rhombohedral Zr3N [R-3c] by r²SCAN-L => volume of the conventional unit cell (hexagonal axes, 24 atoms) 437.5 Å³
orthorhombic cobalt monophosphide by PBEsol => volume of the conventional unit cell (8 atoms) 88.48 Å³, volume per atom 11.06 Å³
tetragonal CuCd2AlTe4 [I-42m] by LDA => volume of the conventional unit cell 472.5 Å³, number of atoms in the cell 16
Hf4Se3S [C2] by SCAN+rVV10 => volume of the conventional unit cell 293.5 Å³, number of formula units Z 2, volume per atom 18.34 Å³